crystal & symmetry & method & result \\
\hline
NPRuU & P4/nmm & r²SCAN & volume of the unit cell 123.4 Å³; number of formula units Z 2 \\
Al$_{2}$Ba$_{3}$O$_{9}$W & P-3m1 & GGA-PBEsol & volume of the unit cell (Z = 1) 182.9 Å³ \\
InLiN$_{4}$Ta$_{2}$ & F222 & SevenNet-0 (machine-learned potential) & volume of the unit cell 347.1 Å³; number of formula units Z 4 \\
AlOSc$_{3}$ & Pm-3m & HSE06 & volume of the unit cell 83.22 Å³; number of formula units Z 1 \\
Cu4O3 & I41/amd & GGA-PBEsol & volume of the unit cell (Z = 4) 328.2 Å³; volume per atom 11.72 Å³ \\
As$_{4}$Co$_{4}$S$_{3}$Se & R3 & HSE06 & volume of the unit cell (hexagonal axes) 524.4 Å³; number of formula units Z 3 \\
InAl5N6 & P3m1 & GGA-PBEsol & volume of the unit cell (Z = 1) 134.9 Å³ \\
Ag$_{2}$Al$_{4}$CuIr & P3m1 & PET-MAD-S 1.6 (machine-learned potential) & volume of the unit cell 125.6 Å³; number of formula units Z 1; volume per atom 15.70 Å³ \\